First-principles data

| Crystal | Space group | Case | Theory | Total magnetic moment per atom [μ_B/atom] |
|---|---|---|---|---|
| triclinic MgMn5CrP6O24 | No. 1 | - | r²SCAN+U | 0.03 |
| V3IrPt2 | Imma | - | r²SCAN | 0.02 |
| tetragonal VRb2I2Cl4 | No. 139 | - | r²SCAN+U+rVV10 | 0.11 |
| monoclinic CrBiScCuO6 | No. 8 | - | PBEsol+SOC | 0.24 |
| cubic HgEu | No. 221 | starting prototype: CsCl | mBEEF | 3.62 |
| cubic Np3CaCs4O12 | No. 229 | - | r²SCAN | 0.00 |
| trigonal Ir2BiO6 | No. 162 | - | r²SCAN | 0.00 |
| MnFeIr4Co2 | Pmmm | 1 + 1 superlattice | r²SCAN+rVV10 | 0.99 |
| orthorhombic Mg2BaF7 | No. 65 | - | r²SCAN | 0.00 |
| monoclinic PuK3I6 | No. 14 | - | r²SCAN+U | 0.50 |
| Co3Pd2 | P4/mmm | - | PBEsol+SOC | 1.23 |
| orthorhombic AlPd2Ti3 | No. 65 | - | r²SCAN | 0.00 |